Computed values

Task: estimate the PET-MAD-S 1.6+D3(BJ) (machine-learned potential) result for Ga2S4Te [C2/m, No. 12].
Answer: volume of the conventional unit cell (14 atoms) 324.5 Å³